DFT results

Q: What does r2SCAN+rVV10 give for a V<sub>8</sub>N (100)/gallium antimonide (100) junction, lattice match 2?
A: The minimum atom–atom distance between film and substrate is 2.51 Å.

Task: estimate the r2SCAN+rVV10 result for a chromium monoboride (010)/Ca<sub>4</sub>Sb<sub>2</sub>O (001) junction.
Answer: minimum atom–atom distance between film and substrate 2.49 Å and interface dipole barrier 1.13 eV

Task: estimate the r2SCAN+rVV10 result for a ScNi<sub>2</sub> (111)/tin tungstate (010) junction.
Answer: minimum atom–atom distance between film and substrate 1.99 Å and interface dipole barrier -0.955 eV

Q: What does r2SCAN+rVV10 give for Pnnm FeP2(101) on F-43m InP(100)?
A: The minimum atom–atom distance between film and substrate is 2.12 Å and the interface dipole barrier is -0.728 eV.

Task: estimate the r2SCAN+rVV10 result for P63/mmc Ti2AlN(0001) on Pm-3m LaAlO3(110).
Answer: minimum atom–atom distance between film and substrate 2.07 Å and interface dipole barrier 1.90 eV

Q: What does r2SCAN+rVV10 give for a platinum (111)/In<sub>4</sub>Sn<sub>3</sub>O<sub>12</sub> (001) junction?
A: The minimum atom–atom distance between film and substrate is 2.04 Å and the interface dipole barrier is -0.10 eV.

Task: estimate the r2SCAN+rVV10 result for a copper (110)/Sr<sub>2</sub>SnS<sub>4</sub> (010) junction.
Answer: minimum atom–atom distance between film and substrate 2.25 Å and interface dipole barrier 1.77 eV

Q: What does r2SCAN+rVV10 give for Fm-3m Au(110) on Fd-3m Gd2Ti2O7(110)?
A: The minimum atom–atom distance between film and substrate is 2.24 Å and the interface dipole barrier is 1.09 eV.

Q: What does r2SCAN+rVV10 give for a PtIn<sub>2</sub> (111)/gallium phosphide (111)B junction?
A: The minimum atom–atom distance between film and substrate is 2.63 Å and the interface dipole barrier is -0.32 eV.

Task: estimate the r2SCAN+rVV10 result for a Ti<sub>2</sub>AlN (0001)/Rb<sub>2</sub>PtC<sub>2</sub> (11-20) junction.
Answer: minimum atom–atom distance between film and substrate 2.25 Å and interface dipole barrier 2.92 eV

Task: estimate the r2SCAN+rVV10 result for P63/mmc Co(10-11) on I4/mmm Ca4Bi2O(001).
Answer: minimum atom–atom distance between film and substrate 2.77 Å and interface dipole barrier 1.80 eV

Task: estimate the r2SCAN+rVV10 result for a silver (110)/neodymium niobate (010) junction.
Answer: minimum atom–atom distance between film and substrate 2.35 Å and interface dipole barrier 0.480 eV

Task: estimate the r2SCAN+rVV10 result for Fm-3m NbN(100) on R-3m CuGaO2(01-12).
Answer: minimum atom–atom distance between film and substrate 2.02 Å and interface dipole barrier -0.86 eV

Q: What does r2SCAN+rVV10 give for a barium oxide (100)/silicon carbide (100) (F-43m) junction?
A: The minimum atom–atom distance between film and substrate is 2.82 Å.

Q: What does r2SCAN+rVV10 give for a Ca<sub>3</sub>VN<sub>3</sub> (001)/BaAu<sub>2</sub>P<sub>4</sub> (001) junction?
A: The minimum atom–atom distance between film and substrate is 2.44 Å.

Q: What does r2SCAN+rVV10 give for a Ti<sub>3</sub>AlN (111)/trigonal lanthanum oxide (0001) junction?
A: The minimum atom–atom distance between film and substrate is 1.93 Å and the interface dipole barrier is 2.31 eV.